First-principles data

Crystal & Space group & Method & Result \\
\hline
LiAg2PbF8 & P1 & r2SCAN meta-GGA & enthalpy of formation -1.94 eV per atom \\
GdNbRu2 & Fm-3m & r2SCAN meta-GGA & net spin moment 1.75 μ_B/atom \\